According to r2SCAN meta-GGA, amorphous copper-hafnium (50 at.% Cu and 50 at.% Hf) (remark: a learned potential made the glass; this method failed its lab check) has a thermal conductivity (electronic + lattice) at room temperature of 4.47 W/m·K, a k_e (T = 300 K) of 4.03 W/m·K and a lattice thermal conductivity at room temperature of 0.44 W/m·K.
According to r2SCAN meta-GGA, amorphous W0.48Zr0.38Al0.14 (remark: a learned potential made the glass; this method failed its lab check) has a thermal conductivity (electronic + lattice) at room temperature of 5.11 W/m·K, a k_e (T = 300 K) of 4.62 W/m·K and a lattice thermal conductivity at room temperature of 0.49 W/m·K.
According to r2SCAN meta-GGA, amorphous Ni0.5B0.28W0.22 (remark: a learned potential made the glass; this method failed its lab check) has a thermal conductivity (electronic + lattice) at room temperature of 5.03 W/m·K, a k_e (T = 300 K) of 4.41 W/m·K and a lattice thermal conductivity at room temperature of 0.62 W/m·K.
According to r2SCAN meta-GGA, amorphous Zr0.77P0.23 (remark: a learned potential made the glass; this method failed its lab check) has a thermal conductivity (electronic + lattice) at room temperature of 4.45 W/m·K, a k_e (T = 300 K) of 3.92 W/m·K and a lattice thermal conductivity at room temperature of 0.53 W/m·K.
At the r2SCAN meta-GGA level, amorphous Ni0.44Au0.31B0.18P0.07 (remark: a learned potential made the glass; this method failed its lab check) shows a thermal conductivity (electronic + lattice) at room temperature of 5.69 W/m·K, a k_e (T = 300 K) of 5.26 W/m·K and a lattice thermal conductivity at room temperature of 0.43 W/m·K.